Calculated properties

NiPtSn (P6_3/mmc, #194)
functional: r2SCAN
magnetic moment: 0.00 μB/atom

cubic elpasolite Cs2KMnF6
functional: HSEsol
magnetic moment: 0.40 μB/atom